Calculated properties

* Br–Si(O)–Si–Br dimers at +1% strain: GGA-PBE steric and strain contribution to the energy 0.97 eV per dimer, ionization energy 5.43 eV